With r2SCAN+rVV10, we obtain for the 121Sb Mössbauer parameters of CuBa2Sb2 (C2/m, monoclinic) a ⟨δ⟩ relative to InSb of 1.06 mm/s.
With r2SCAN+rVV10, we obtain for the 121Sb Mössbauer spectrum of La3Sb2P (Fddd) a ⟨δ⟩ relative to InSb of 0.99 mm/s.
With r²SCAN, we obtain for the 121Sb Mössbauer parameters of Pt3MnSr2Sb4 (P-4m2, tetragonal) a ⟨δ⟩ relative to InSb of 0.70 mm/s.